DFT results

BaIn4Te7 (space group Pmn21) / G0W0 from r²SCAN / computed difference between the direct and fundamental G0W0 band gaps without excitonic effects: 0.00 eV
CsRb4GeO3(NH)(NH2) (space group P-1, triclinic) / G0W0 from r²SCAN / computed difference between the direct and fundamental G0W0 band gaps without excitonic effects: 0.01 eV
CsRbC2O4 (space group Pnma, orthorhombic) / G0W0 from r²SCAN / computed difference between the direct and fundamental G0W0 band gaps without excitonic effects: 0.04 eV